Computed values

Compound & Space group & Functional & Result \\
\hline
cubic WFe4Pt & F-43m, no. 216 & r2SCAN & partial DOS of W 5d states at E_F per eV and W atom 0.85; partial DOS of Fe 3d states at E_F per eV and Fe atom 0.63; partial DOS of Pt 5d states at E_F per eV and Pt atom 0.31 \\
tetragonal WPt12Zn3 & P4/mmm, no. 123 & r2SCAN & partial DOS of W 5d states at E_F per eV and W atom 1.07; partial DOS of Pt 5d states at E_F per eV and Pt atom 0.81; partial DOS of Zn 3d states at E_F per eV and Zn atom 0.013 \\
hexagonal CaMgRh & P-62m, no. 189 & r2SCAN & partial DOS of Ca 3d states at E_F per eV and Ca atom 0.28; partial DOS of Rh 4d states at E_F per eV and Rh atom 0.34 \\
CaPtSn & Pnma & r2SCAN & partial DOS of Ca 3d states at E_F per eV and Ca atom 0.26; partial DOS of Pt 5d states at E_F per eV and Pt atom 0.19; partial DOS of Sn 5s states at E_F per eV and Sn atom 0.039; partial DOS of Sn 5p states at E_F per eV and Sn atom 0.49 \\
tetragonal Mg2Ir2Al & P4/mbm, no. 127 & r2SCAN & partial DOS of Ir 5d states at E_F per eV and Ir atom 0.17; partial DOS of Al 3p states at E_F per eV and Al atom 0.15 \\
ThNi2H2 & P6/mmm & r2SCAN & partial DOS of Th 6d states at E_F per eV and Th atom 0.81; partial DOS of Th 5f states at E_F per eV and Th atom 0.29; partial DOS of Ni 3d states at E_F per eV and Ni atom 0.40; partial DOS of H 1s states at E_F per eV and H atom 0.030 \\
rhombohedral Sr2Eu(AsO4)2 & R-3m, no. 166 & r2SCAN & partial DOS of Sr 4d states at E_F per eV and Sr atom 0.00; partial DOS of Eu 5d states at E_F per eV and Eu atom 0.00; partial DOS of Eu 4f states at E_F per eV and Eu atom 0.68; partial DOS of As 4s states at E_F per eV and As atom 0.00; partial DOS of As 4p states at E_F per eV and As atom 0.00; partial DOS of O 2p states at E_F per eV and O atom 0.001 \\
tetragonal Sr2Pt4InSb3 & P-4m2, no. 115 & r2SCAN & partial DOS of Sr 4d states at E_F per eV and Sr atom 0.45; partial DOS of Pt 5d states at E_F per eV and Pt atom 0.36; partial DOS of In 5s states at E_F per eV and In atom 0.095; partial DOS of In 5p states at E_F per eV and In atom 0.47; partial DOS of Sb 5s states at E_F per eV and Sb atom 0.062; partial DOS of Sb 5p states at E_F per eV and Sb atom 0.46 \\
tetragonal LaTi2Co2 & I4/mmm, no. 139 & r2SCAN & partial DOS of La 5d states at E_F per eV and La atom 0.85; partial DOS of La 4f states at E_F per eV and La atom 0.076; partial DOS of Ti 3d states at E_F per eV and Ti atom 0.94; partial DOS of Co 3d states at E_F per eV and Co atom 0.42 \\
monoclinic ScFeZn11 & C2/m, no. 12 & r2SCAN & partial DOS of Sc 3d states at E_F per eV and Sc atom 0.90; partial DOS of Fe 3d states at E_F per eV and Fe atom 1.08; partial DOS of Zn 3d states at E_F per eV and Zn atom 0.008 \\
tetragonal La2MnPt3Ga4 & P-4m2, no. 115 & r2SCAN & partial DOS of La 5d states at E_F per eV and La atom 0.87; partial DOS of La 4f states at E_F per eV and La atom 0.098; partial DOS of Mn 3d states at E_F per eV and Mn atom 0.52; partial DOS of Pt 5d states at E_F per eV and Pt atom 0.29; partial DOS of Ga 4s states at E_F per eV and Ga atom 0.039; partial DOS of Ga 4p states at E_F per eV and Ga atom 0.58 \\
orthorhombic Co5Cu & Amm2, no. 38 & r2SCAN & partial DOS of Co 3d states at E_F per eV and Co atom 0.67; partial DOS of Cu 3d states at E_F per eV and Cu atom 0.11 \\
tetragonal HfRuRh2B & P4/mmm, no. 123 & r2SCAN & partial DOS of Hf 5d states at E_F per eV and Hf atom 0.059; partial DOS of Ru 4d states at E_F per eV and Ru atom 1.00; partial DOS of Rh 4d states at E_F per eV and Rh atom 0.95; partial DOS of B 2p states at E_F per eV and B atom 0.033 \\
tetragonal BaZn2AlSn & I4mm, no. 107 & r2SCAN & partial DOS of Ba 5d states at E_F per eV and Ba atom 0.35; partial DOS of Zn 3d states at E_F per eV and Zn atom 0.012; partial DOS of Al 3p states at E_F per eV and Al atom 0.47; partial DOS of Sn 5s states at E_F per eV and Sn atom 0.026; partial DOS of Sn 5p states at E_F per eV and Sn atom 0.51 \\
monoclinic Au6In3Al & P21/m, no. 11 & r2SCAN & partial DOS of Au 5d states at E_F per eV and Au atom 0.084; partial DOS of In 5s states at E_F per eV and In atom 0.13; partial DOS of In 5p states at E_F per eV and In atom 0.36; partial DOS of Al 3p states at E_F per eV and Al atom 0.37 \\
monoclinic LaAgAl & C2/m, no. 12 & r2SCAN & partial DOS of La 5d states at E_F per eV and La atom 1.02; partial DOS of La 4f states at E_F per eV and La atom 0.092; partial DOS of Ag 4d states at E_F per eV and Ag atom 0.064; partial DOS of Al 3p states at E_F per eV and Al atom 0.55 \\
monoclinic La3PdC & C2/m, no. 12 & r2SCAN & partial DOS of La 5d states at E_F per eV and La atom 1.01; partial DOS of La 4f states at E_F per eV and La atom 0.087; partial DOS of Pd 4d states at E_F per eV and Pd atom 0.17; partial DOS of C 2p states at E_F per eV and C atom 0.18 \\
orthorhombic LaInSnBi & Pmmm, no. 47 & r²SCAN+rVV10 & partial DOS of Bi 6s states at E_F per eV and Bi atom 0.049; partial DOS of Bi 6p states at E_F per eV and Bi atom 0.35 \\
monoclinic Sr2AgZn & P21/m, no. 11 & r2SCAN & partial DOS of Sr 4d states at E_F per eV and Sr atom 0.77; partial DOS of Ag 4d states at E_F per eV and Ag atom 0.032; partial DOS of Zn 3d states at E_F per eV and Zn atom 0.004 \\
monoclinic Y4IrTeSe2 & P2/m, no. 10 & r²SCAN+rVV10 & partial DOS of Y 4d states at E_F per eV and Y atom 0.69; partial DOS of Ir 5d states at E_F per eV and Ir atom 0.17; partial DOS of Te 5s states at E_F per eV and Te atom 0.007; partial DOS of Te 5p states at E_F per eV and Te atom 0.075; partial DOS of Se 4p states at E_F per eV and Se atom 0.067 \\
monoclinic TiTa5Nb4 & C2/m, no. 12 & r2SCAN & partial DOS of Ti 3d states at E_F per eV and Ti atom 1.79; partial DOS of Ta 5d states at E_F per eV and Ta atom 1.13; partial DOS of Nb 4d states at E_F per eV and Nb atom 1.16 \\
tetragonal BaPtZn2P & I4mm, no. 107 & r2SCAN & partial DOS of Ba 5d states at E_F per eV and Ba atom 0.36; partial DOS of Pt 5d states at E_F per eV and Pt atom 0.22; partial DOS of Zn 3d states at E_F per eV and Zn atom 0.009; partial DOS of P 3p states at E_F per eV and P atom 0.35 \\
Sc6PS2 & C2/m & r2SCAN & partial DOS of Sc 3d states at E_F per eV and Sc atom 0.76; partial DOS of P 3p states at E_F per eV and P atom 0.056; partial DOS of S 3p states at E_F per eV and S atom 0.034 \\
CaNiCN & P4/nmm & r2SCAN & partial DOS of Ca 3d states at E_F per eV and Ca atom 0.21; partial DOS of Ni 3d states at E_F per eV and Ni atom 0.52; partial DOS of C 2p states at E_F per eV and C atom 0.25; partial DOS of N 2p states at E_F per eV and N atom 0.14 \\
EuPdH3 & Pm-3m & r2SCAN & partial DOS of Eu 5d states at E_F per eV and Eu atom 0.24; partial DOS of Eu 4f states at E_F per eV and Eu atom 0.67; partial DOS of Pd 4d states at E_F per eV and Pd atom 0.19; partial DOS of H 1s states at E_F per eV and H atom 0.044 \\
trigonal Zn7Ga2 & P-31m, no. 162 & r2SCAN & partial DOS of Zn 3d states at E_F per eV and Zn atom 0.008; partial DOS of Ga 4s states at E_F per eV and Ga atom 0.083; partial DOS of Ga 4p states at E_F per eV and Ga atom 0.29 \\
monoclinic Sc6Sb2TeSe3 & C2/m, no. 12 & r2SCAN & partial DOS of Sc 3d states at E_F per eV and Sc atom 0.84; partial DOS of Sb 5s states at E_F per eV and Sb atom 0.004; partial DOS of Sb 5p states at E_F per eV and Sb atom 0.092; partial DOS of Te 5s states at E_F per eV and Te atom 0.005; partial DOS of Te 5p states at E_F per eV and Te atom 0.067; partial DOS of Se 4p states at E_F per eV and Se atom 0.040 \\
monoclinic Sr6CuAg3 & P21/m, no. 11 & r2SCAN & partial DOS of Sr 4d states at E_F per eV and Sr atom 0.82; partial DOS of Cu 3d states at E_F per eV and Cu atom 0.057; partial DOS of Ag 4d states at E_F per eV and Ag atom 0.027 \\
tetragonal HfTi4N4 & I4/m, no. 87 & r2SCAN & partial DOS of Hf 5d states at E_F per eV and Hf atom 0.66; partial DOS of Ti 3d states at E_F per eV and Ti atom 0.77; partial DOS of N 2p states at E_F per eV and N atom 0.11 \\
tetragonal TiTaSb & I4/mmm, no. 139 & r2SCAN & partial DOS of Ti 3d states at E_F per eV and Ti atom 1.00; partial DOS of Ta 5d states at E_F per eV and Ta atom 0.42; partial DOS of Sb 5s states at E_F per eV and Sb atom 0.008; partial DOS of Sb 5p states at E_F per eV and Sb atom 0.094 \\
monoclinic Ti4PS5 & C2/m, no. 12 & r2SCAN & partial DOS of Ti 3d states at E_F per eV and Ti atom 1.07; partial DOS of P 3p states at E_F per eV and P atom 0.062; partial DOS of S 3p states at E_F per eV and S atom 0.15 \\
orthorhombic La2AuSe & Cmcm, no. 63 & r²SCAN+rVV10 & partial DOS of La 5d states at E_F per eV and La atom 0.78; partial DOS of La 4f states at E_F per eV and La atom 0.11; partial DOS of Au 5d states at E_F per eV and Au atom 0.056; partial DOS of Se 4p states at E_F per eV and Se atom 0.063 \\